| Crystal | Symmetry | Theory | Result |
|---|---|---|---|
| bismuth nickel titanium oxide (Bi₂NiTiO₆) | R3, no. 146 | r2SCAN+U | splitting between the top valence band and the next same-spin band 0.08 eV |
| cesium yttrium plutonium oxide (Cs₂YPuO₆) | Fm3̄m, no. 225 | r²SCAN | splitting between the top valence band and the next same-spin band 0.00 eV |
| Ca3Mn2O7 | Cmc21 | r2SCAN+U | splitting between the top valence band and the next same-spin band 0.00 eV |
| NiSe₂O₅ | C2/c, no. 15 | r2SCAN+U | splitting between the top valence band and the next same-spin band 0.06 eV |
| Cs₂Ni(NO₃)₄ | P1̄, no. 2 | r2SCAN+U | splitting between the top valence band and the next same-spin band 0.00 eV; splitting between the highest spin-up and highest spin-down valence states 0.27 eV |
| antifluorite K₂ReCl₆ | Fm3̄m, no. 225 | r2SCAN+rVV10 | splitting between the top valence band and the next same-spin band 0.21 eV |
| barium plutonium tantalum oxide (Ba₂PuTaO₆) | Fm3̄m, no. 225 | r²SCAN | splitting between the top valence band and the next same-spin band 0.01 eV |
| radium calcium iron oxide (RaCaFe₄O₈) | P3̄1m, no. 162 | r2SCAN+U | splitting between the top valence band and the next same-spin band 0.00 eV |
| YRhF7 | P21/c | r²SCAN | splitting between the top valence band and the next same-spin band 0.00 eV |
| barium chromium fluoride (BaCrF₅) | C2/c, no. 15 | r2SCAN+U | splitting between the top valence band and the next same-spin band 0.13 eV |
| Rb4Mn3SnCl12 | Im-3m | r2SCAN+U+rVV10 | splitting between the top valence band and the next same-spin band 0.74 eV |
| Na4LiV3O8 | C2/m | r2SCAN+U | splitting between the top valence band and the next same-spin band 0.12 eV |